Simulation summary

PbSe4 (P1) by hybrid DFT (HSE06) -> polar optical phonon scattering rate (lower of the electron and hole values) 109.0 per ps